Calculations on BaMgZn (P2_1/c) with r2SCAN yield an absorption of a small sphere in water (400 to 700 nm) of 28 μm²/μm³ and an absorption of a small sphere in water (700 to 1350 nm) of 5.1 μm²/μm³.